r2SCAN meta-GGA run on Ni3Li5N3 (P-62m) (remark: the magnetic order is undecided) finished: magnetic moment = 0.37 μB per formula unit
r2SCAN+U run on ThCoBr6 (R-3) finished: magnetic moment = 0.00 μB per formula unit
r2SCAN+SOC run on Mo3Co5 (P4/mmm) (remark: not the ground state) finished: magnetic moment = 6.74 μB per formula unit
r2SCAN meta-GGA run on TaAu2CuTeSe3 (Cm) finished: magnetic moment = 0.00 μB per formula unit
r2SCAN+rVV10 run on CsSmSe2 (R-3m) (remark: 4f moments left out) finished: magnetic moment = 0.00 μB per formula unit
r2SCAN meta-GGA run on NiFe2Ta (P4/mmm) finished: magnetic moment = 2.9 μB per formula unit
r2SCAN+rVV10 run on Tl2Cd3Te4 (C2/c) finished: magnetic moment = 0.00 μB per formula unit
DFT (PBEsol) run on Nb2CoO6 (Pbcn) finished: magnetic moment = 3.00 μB per formula unit
r2SCAN meta-GGA run on RuY3La (Cm) finished: magnetic moment = 0.07 μB per formula unit
PBE0 run on Ca2ScNbSi2O10 (P-1) finished: magnetic moment = 0.00 μB per formula unit
rVV10+U run on BiSbCr2O6 (R3) (remark: another spin order may be lower) finished: magnetic moment = 6.0 μB per formula unit
r2SCAN meta-GGA run on Ga3K (I-4m2) finished: magnetic moment = 0.00 μB per formula unit